DFT results

1. orthorhombic MnPdS$_{4}$ [Imma]: r2SCAN meta-GGA ΔE$_{hull}$ 65 meV/atom, cohesive energy 3.69 eV atom⁻¹, volumetric mass density 4.13 g/cc
2. WSF4 [Pca21]: r2SCAN+U+rVV10 shifted to the HSE06 gap long-wavelength refractive index 1.87, high-frequency dielectric constant 3.51, n at 589 nm 1.94, birefringence Δn at long wavelengths 0.254, optical anisotropy Δn (589 nm) 0.303, Abbe value 17
3. rhombohedral AlO$_{6}$Sc$_{3}$ [R-3], T = 300 K: r2SCAN meta-GGA κ$_{ph}$ ∥ a 18 W/mK, κ$_{ph}$ ∥ b 18 W/mK, κ$_{ph}$ ∥ c 16 W/mK
4. monoclinic BaCaO4Ti [P2_1/m]: HSE06 hybrid DFT calculated bandgap energy 5.69 eV
5. YBiTeO6 [P-31c]: r2SCAN shifted to the HSE06 gap long-wavelength refractive index 2.09, high-frequency dielectric constant 4.36, n at 589 nm 2.15, birefringence Δn at long wavelengths 0.071, optical anisotropy Δn (589 nm) 0.070, Abbe value 22
6. Ba2CuSi3 [Fddd]: r2SCAN meta-GGA (remark: metallic, and in good metals electrons carry most of the heat) K/G 1.35, longitudinal sound velocity 5.01 km s⁻¹, speed of sound (transverse waves) 3.05 km s⁻¹, average speed of sound 3.37 km s⁻¹, Debye temperature (Θ$_{D}$) 342 K, glass limit of κ$_{lat}$ 0.72 W/mK
7. monoclinic AuCeKTe$_{3}$ [P2$_{1}$/m]: r2SCAN+rVV10 formation energy -1.07 eV atom⁻¹
8. cubic InPd$_{4}$Sn$_{12}$ [Im-3]: r2SCAN meta-GGA ε″ (interband, 3 eV) 11, ε″ (interband, 5 eV) 3.8
9. monoclinic Li$_{2}$O$_{3}$Pd [C2/m], (001) face: r2SCAN meta-GGA valence band maximum below the vacuum level 3.83 eV
10. tetragonal CdPb$_{6}$S$_{7}$ [I4/mmm]: HSE06 hybrid DFT formation energy -0.57 eV atom⁻¹
11. ErSb contact on 6H-SiC(000-1): r2SCAN with HSE06 band edges (remark: this method failed its lab check; 4f levels left out) Φ$_{Bn}$ 1.82 eV, Φ$_{Bp}$ 1.09 eV
12. BP(110)/Rb$_{2}$S$_{5}$(001): r2SCAN+rVV10 ideal work of separation (W$_{sep}$) 0.46 J/m², shortest interatomic distance across the interface 1.97 Å, interfacial dipole 1.56 eV
13. orthorhombic Bi$_{3}$GaS$_{6}$ [Cmc2$_{1}$]: r2SCAN+rVV10 and r2SCAN (remark: signs depend on the cell's orientation) piezoelectric strain coefficient d$_{15}$ -78.9 pC/N, piezoelectric strain coefficient d$_{24}$ -46.0 pC/N, piezoelectric strain coefficient d$_{31}$ -18.4 pC/N, piezoelectric strain coefficient d$_{32}$ -17.7 pC/N, piezoelectric strain coefficient d$_{33}$ 23.2 pC/N
14. monoclinic Mg$_{2}$O$_{4}$Zr [C2/m], CB electrons: r2SCAN + SOC maximum power factor divided by relaxation time at room temperature with a Seebeck coefficient magnitude of at least 100 μV/K 5.1 ×10¹⁰ W/(m K² s)
15. Ge3Sn2C3 [Fmm2]: HSE06 hybrid DFT lowest zone-center optical phonon frequency (negative if imaginary) 115.6 cm-1
16. tetragonal Ca$_{3}$InSn$_{2}$ [P4/mmm]: r2SCAN meta-GGA reflection dip wavelength λ$_{dip}$ 440 nm, reflectance at the local minimum of the reflection spectrum 41 %